Crystal	Space group	Theory	Remark	Volume of the unit cell [Å³]	Number of formula units Z
TiCu5	Cmmm, orthorhombic	EAM (force field)	doubtful: it relaxed to a cell whose proportions differ from the given one's by over 8%	156.8	2